DFT results

AlMnRuW (F-43m, no. 216)
functional: DFT-r2SCAN
plasma frequency: 2.31 eV
rms Fermi velocity: 4.40 ×10⁵ m/s
resistivity times mean free path: 44.9 ×10⁻¹⁶ Ω m²

RbTiSe3 (P-1)
functional: r2SCAN+rVV10
electron density of states mass: 3.3 m_e
effective density of conduction states at 300 K: 1.5e+20 per cm³
distance to the next conduction band: 0.20 eV
hole mass: 1.0 m_e
hole density of states mass: 1.6 m_e
effective density of valence states at 300 K: 5e+19 per cm³